Calculated properties

r2SCAN meta-GGA gives tetragonal Cd₂SiTe₄ in I-42m, #121 (temperature: 300, doping: 20) a complexity factor (n-type, 10²⁰ carriers/cm³, 300 K) of 2.1, a ratio of the maximum n-type power factor along the best axis to the worst-axis power factor at the same carrier concentration and 300 K of 5.5, a Fermi surface complexity factor at 300 K for a hole concentration of 10²⁰ cm⁻³ of 2.0 and a ratio of the maximum p-type power factor along the best axis to the worst-axis power factor at the same carrier concentration and 300 K of 1.2.